DFT results

## V6WPd (Cmmm)
r2SCAN results
unit-cell volume: 219.0 Å³
number of atoms in the cell: 16

## trigonal ordered Sn0.8125Si0.1875 (No. 156)
PBEsol results
cell volume: 508.7 Å³
number of atoms in the cell: 16